Calculated properties

monoclinic PbZr3O2 [C2/m, No. 12] was studied in r2SCAN+rVV10, where its formation energy equals -2.0 eV atom⁻¹.
Within DFT (r2SCAN), orthorhombic TaMo2AlB4 [Pmmm, No. 47] is found to have a modulus of elasticity in shear of 178.1 GPa and a Young's modulus (Y) of 439 GPa.
Within DFT (r2SCAN), tetragonal GdCuAl3 [I4mm, No. 107] is found to have a ρλ figure of merit along the worst transport axis of 25.2 ×10⁻¹⁶ Ω m².
Within DFT (r2SCAN), BaNi2As4 [I4/mmm] is found to have a reflectance dip wavelength of 450 nm and a R at the reflectance dip of 36 %.
Within DFT (r2SCAN), orthorhombic Hf6Rh5Zn [Immm, No. 71] is found to have a mean Bader effective charge Q_B of Hf of 1.57 e, a mean Bader effective charge Q_B of Rh of -1.74 e and a mean Bader effective charge Q_B of Zn of -0.72 e.
Within DFT (r2SCAN), tetragonal AgI3O8 [I-4, No. 82] is found to have a theoretical E_g (direct) of 2.68 eV and a theoretical SOC-corrected band gap of 2.44 eV.
rhombohedral La2PdPt [R-3m, No. 166] was studied in DFT (r2SCAN), where its lightness (L*) equals 80, its CIELAB a* (+ red, − green) equals 17, its b* coordinate in CIELAB colour space equals 20 and its chroma in the CIE L*a*b* colour space equals 27.
Within hybrid DFT (HSE06), orthorhombic Cs2RhVS4 [Fddd, No. 70] is found to have a theoretical bandgap energy of 1.5 eV.
delta-yttrium sesquisulfide [P21/m, No. 11] was studied in DFT (r2SCAN), where its theoretical bandgap energy equals 1.9 eV. Experimentally, it has a band gap of 2.58 eV (monoclinic).
trigonal Nb3TeBr3Cl4 [P3m1, No. 156] was studied in r2SCAN+rVV10, where its theoretical bandgap energy equals 0.9 eV.
Eu2MgVO6 [C2/m] was studied in DFT (r2SCAN), where its shortest V–O distance equals 1.87 Å, its shortest Mg–O distance equals 2.03 Å and its shortest Eu–O distance equals 2.38 Å.
Within DFT (r2SCAN), monoclinic BaSr2OsO6(O2) [P2/m, No. 10] is found to have an electron density-of-states effective mass of 1.6 m₀, a CB effective density of states at room temperature of 4.9e+19 per cm³, a CB1–CB2 separation of 0.32 eV, an effective mass of a hole (m*_h) of 4.9 m₀, a hole density-of-states effective mass of 5.9 m₀ and a hole effective density of states (Nv) at room temperature of 3.6e+20 per cm³.
Within DFT (r2SCAN), orthorhombic Ca4(CN2)N2 [Pnma, No. 62] is found to have a phonon contribution to the Helmholtz free energy (T = 50 K) of 72 meV per atom, a phonon contribution to the Helmholtz free energy (T = 100 K) of 71 meV per atom, a phonon contribution to the Helmholtz free energy (T = 200 K) of 61 meV per atom, a phonon contribution to the Helmholtz free energy (T = 298 K) of 43 meV per atom, a phonon contribution to the Helmholtz free energy (T = 600 K) of -48 meV per atom and a phonon contribution to the Helmholtz free energy (T = 1000 K) of -222 meV per atom.
Within r2SCAN+U+rVV10, hexagonal RbNiI3 [P63/mmc, No. 194] is found to have an electron occupation of the 4p subshell per rubidium atom of 6.0, a VBM-referenced center of mass of the occupied Rb 4p partial DOS of -10.59 eV, an electron occupation of the 3d subshell per nickel atom of 8.5, a VBM-referenced center of mass of the occupied Ni 3d partial DOS of -3.81 eV, an electron occupation of the 5p subshell per iodine atom of 5.5 and a VBM-referenced center of mass of the occupied I 5p partial DOS of -1.76 eV.
Within r2SCAN+U+rVV10 shifted to the HSE06 gap, monoclinic UTiCl6 [C2/m, No. 12] is found to have a theoretical absorption onset energy minus bandgap of 0.00 eV, an absorption threshold for vertical transitions at α = 10 μm⁻¹ of 0.96 eV, a direct optical absorption coefficient α at λ = 589 nm of 0.42 per μm and a maximum theoretical PV efficiency for a 0.5-micrometer-thick absorber (direct absorption only) of 26.0 %.
Holes in Rb2Sn2O3 [R-3m] was studied in HSE06 + SOC, where its peak relaxation-time-normalized power factor at room temperature equals 2.0 ×10¹⁰ W/(m K² s), its peak relaxation-time-normalized power factor at 600 K equals 5.4 ×10¹⁰ W/(m K² s) and its peak relaxation-time-normalized power factor at 900 K equals 9.6 ×10¹⁰ W/(m K² s).
Within DFT (r2SCAN), tetragonal Au4GaSnSb2 [I4/mmm, No. 139] is found to have a plasma energy of 8.16 eV, an RMS Fermi velocity of 11.8 ×10⁵ m/s, a figure of merit ρ_0λ of 9.57 ×10⁻¹⁶ Ω m², a lowest Drude plasma frequency of 7.74 eV, a largest principal value of ω_p of 8.36 eV and a ρλ product along the best axis of 9.10 ×10⁻¹⁶ Ω m².
tetragonal CeMgPdSi2 [I-4m2, No. 119] was studied in DFT (r2SCAN), where its cell volume per atom equals 19 Å³ per atom.
Mg31Ru32SiP32 [Cm] was studied in DFT-PBEsol, where its formation energy equals -0.7 eV atom⁻¹.
The point defect Mn_Zr in CrB-type zirconium monosilicide (1 in 12) was studied in DFT-PBEsol, where its D(E) averaged from about 0.4 eV below to about 0.4 eV above E_F equals 0.372 states/eV per atom, its spin polarization near the Fermi level equals 0.78 %, its net spin magnetic moment per cell equals 3.017 μ_B and its maximum site-projected spin moment equals 3.016 μ_B.
The point defect Ce_Si in beta-trisilicon tetranitride was studied in r2SCAN with HSE06 band edges (remark: further charges may be stable), where its ZPL position for hole capture by a center of charge -1 equals 3.34 eV, its d_FC (hole capture, initial charge state -1) equals 0.60 eV, its ⟨ħω⟩ (h⁺ capture, initial q = -1) equals 101 meV, its lower limit on the Huang–Rhys factor for hole capture by a center of charge -1 equals 6.0, its classical barrier height E_b for nonradiative h⁺ capture at q = -1 equals 3.11 eV and its PL peak position for radiative hole capture by the -1 charge state equals 2.74 eV.
Within DFT (r2SCAN), rhombohedral InF3 (indium(III) fluoride) [R-3c, No. 167] is found to have a pressure derivative of the highest mode frequency of -5.7 cm-1/GPa, a mode Grüneisen parameter γ of the highest optical phonon of -0.15, a minimum mode Grüneisen parameter for frequencies at or above 50 cm-1 of -0.9 and a B of 16 GPa.
cubic CaMo2O4 [Fd-3m, No. 227] was studied in r2SCAN+U, where its ratio of bulk to shear moduli (K/G) equals 5.86, its longitudinal elastic wave velocity (v_l) equals 5.93 km s⁻¹, its transverse acoustic velocity equals 2.21 km s⁻¹, its Debye sound velocity v_D equals 2.51 km s⁻¹, its Debye temperature T_D equals 313 K and its κ_min equals 1.0 W/m-K.
orthorhombic Li2Na2HfTe4 [C222, No. 21] was studied in rev-vdW-DF2 (remark: doubtful), where its orientationally averaged effective hole mass (harmonic average) equals 3.161 m₀.